When a nitrogen antisite on the aluminum site (NAl) in GaAl7N8 (space group Cm) (Wyckoff site 4b, x = 0.25, y = 0.25, z = 0.5) is calculated with hybrid DFT (HSE06), the (+2/+1) defect level above the top of the valence band is 1.16 eV, the (+2/+1) defect level below the bottom of the conduction band is 4.07 eV, the (+1/0) defect level above the top of the valence band is 2.25 eV, the (+1/0) defect level below the bottom of the conduction band is 2.98 eV, the (0/-1) defect level above the top of the valence band is 2.80 eV and the (0/-1) defect level below the bottom of the conduction band is 2.43 eV.
When Sc2ZrRu5Si2 (space group P4/mbm) is calculated with DFT (r2SCAN), the optical reflectivity R at 450 nm is 51 %, the optical reflectivity R at 550 nm is 49 %, the optical reflectivity R at 633 nm is 47 % and the optical reflectivity R at 650 nm is 47 %.
We ran DFT (r2SCAN) on Sc5MgGa4 (space group P4/mmm) and found that its bulk elastic modulus is 74 GPa.
When YSc2Te (space group Cmcm) is calculated with r2SCAN+rVV10, the heat of formation is -0.75 eV per atom.
We ran r2SCAN with HSE06 band edges on the oxygen vacancy (VO) in scheelite calcium tungsten oxide (in the growth regime where the defect forms most readily) (remark: further charges may be stable) and found that its E_f(q = +2, EF = E_VBM) is -3.87 eV, its E_f(q = +1, EF = E_VBM) is -1.43 eV and its E_f(q = 0, EF = E_VBM) is 2.20 eV.
When the (112) facet of TiW3B4 (space group Pmm2) is calculated with DFT (r2SCAN), the E_surf is 3.12 J/m2.
When Sc6CP2 (space group P2_1/c) is calculated with DFT (r2SCAN), the Sc-3d N(EF) per eV per Sc atom is 0.67, the C-2p N(EF) per eV per C atom is 0.076 and the P-3p N(EF) per eV per P atom is 0.047.
We ran DFT (r2SCAN) on YScS3 (space group Pnma) (temperature: 300 K) and found that its frequency at 50% cumulative lattice thermal conductivity for 100 nm grains is 85 1/cm and its frequency at 90% cumulative lattice thermal conductivity for 100 nm grains is 230 1/cm.